Calculated properties

We ran rev-vdW-DF2 on monoclinic Se1 Si1 Te1 (P2_1/m) and found that its net moment per formula unit is 0.00 μB. When hexagonal MnTe is calculated with DFT (PBE) (remark: not the ground state), the net moment per formula unit is 4.05 μB. When W2GeSi3 (Pmma) is calculated with r2SCAN meta-GGA, the net moment per formula unit is 0.00 μB. When Bi6Po2Te4Se3 (C2/m) is calculated with r²SCAN+D4, the net moment per formula unit is 0.00 μB. We ran HSE06 hybrid DFT on rhombohedral Bi7 Ge6 O24 Sb1 (R3) and found that its net moment per formula unit is 0.00 μB. When trigonal I2 Nb2 P1 (P-3m1) is calculated with r²SCAN+rVV10, the net moment per formula unit is 0.00 μB. When NaTlFe2O4 (C2) is calculated with PBEsol+SOC, the net moment per formula unit is 0.00 μB. When monoclinic Cl5 Co1 K1 Sr1 (C2/c) is calculated with r²SCAN+U+rVV10, the net moment per formula unit is 3.00 μB. When Eu2ZnIn3 (Cm) is calculated with r2SCAN meta-GGA (remark: another spin order may be lower), the net moment per formula unit is 14.00 μB. We ran r2SCAN meta-GGA on tetragonal Co9 Fe1 V2 (P4/mmm) and found that its net moment per formula unit is 12.5 μB. We ran r2SCAN meta-GGA on Ba2YTaO6 (I4/m) and found that its net moment per formula unit is 0.00 μB. We ran DFT (PBE) on cubic Pb1 Pt1 S1 (P2_13) and found that its net moment per formula unit is 0.00 μB. When rhombohedral Ir1 O6 Rb4 (R-3c) is calculated with r2SCAN meta-GGA, the net moment per formula unit is 1.00 μB. When monoclinic Au1 Ba2 Cl1 Sb2 (Pm) is calculated with r²SCAN+rVV10, the net moment per formula unit is 0.00 μB. We ran r²SCAN0 on trigonal F6 Li3 Sc1 (P-3c1) and found that its net moment per formula unit is 0.00 μB. We ran PBE+U on rhombohedral Mn1 O3 Tc1 (R3c) and found that its net moment per formula unit is 0.00 μB.